DFT results

Compound & System & Theory & Remark & Result \\
\hline
amorphous silicon-oxygen (33.3 at.% Si and 66.7 at.% O) & oxygen monovacancy (V$_{O}$) & HSE06 & this method missed its lab check; a learned potential made the glass; HSE06 spreads holes too much in silica; often inside a band & standard deviation over sites of the vertical level above valence band (charge +1 to +2) 0.95 eV; standard deviation over sites of the vertical level above valence band (charge 0 to +1) 0.07 eV \\
amorphous scandium-oxygen (40 at.% Sc and 60 at.% O) & substitutional tin impurity at the scandium site (Sn$_{Sc}$) & HSE06 & this method missed its lab check; a learned potential made the glass & standard deviation over sites of the vertical level above valence band (charge 0 to +1) 0.19 eV; standard deviation over sites of the vertical level above valence band (charge 0 to -1) 0.16 eV; standard deviation over sites of the vertical level above valence band (charge -1 to 0) 0.31 eV \\
amorphous zinc-tin-oxygen (20 at.% Zn, 20 at.% Sn and 60 at.% O) & fluorine in an interstitial position (F$_{i}$) & HSE06 & this method missed its lab check; a learned potential made the glass; only 3 of 6 sites gave a value & standard deviation over sites of the vertical level above valence band (charge 0 to -1) 0.20 eV \\
amorphous indium-oxygen (40 at.% In and 60 at.% O) & copper in an interstitial position (Cu$_{i}$) & HSE06 & this method missed its lab check; a learned potential made the glass; often inside a band & standard deviation over sites of the vertical level above valence band (charge +2 to +3) 0.15 eV \\
amorphous silicon-nitrogen-oxygen (40 at.% Si, 40 at.% N and 20 at.% O) & copper in an interstitial position (Cu$_{i}$) & HSE06 & this method missed its lab check in oxides; a learned potential made the glass; only 2 of 6 sites gave a value & standard deviation over sites of the vertical level above valence band (charge +1 to +2) 0.26 eV \\